Simulation summary

crystal  space group  case  method  mean phonon thermal conductivity κ$_{ph}$ at room temperature calculated using r2SCAN with van der Waals corrections [W/(m K)]  minimum over directions of the lattice thermal conductivity κ$_{l}$ at room temperature from r2SCAN Boltzmann transport [W/(m K)]  ratio of maximum to minimum directional lattice thermal conductivity at room temperature from the Boltzmann transport equation with the r2SCAN functional  mean relative phonon linewidth at room temperature (BTE, r2SCAN) [%]  wave-like tunneling fraction of the lattice thermal conductivity at room temperature from the Boltzmann transport equation with r2SCAN [%]  measured
Lu$_{2}$O$_{2}$Se  P-3m1  temperature: 300  Boltzmann equation in r2SCAN+rVV10  16.1  11.41  1.61  0.91  0.58  -
KVO$_{3}$  Pbcm  temperature: 300  Boltzmann equation in r2SCAN+rVV10  1.51  0.92  2.32  6.76  24.65  -
RbLiZnTe$_{2}$  I-4m2  temperature: 300  Boltzmann equation in r2SCAN+rVV10  1.72  0.96  2.18  2.00  4.00  -
zinc-blende CdTe  F-43m  temperature: 300  Boltzmann equation in r2SCAN+rVV10  5.51  5.51  1.00  2.70  1.61  thermal conductivity 5.9 W/(m K) (300 K)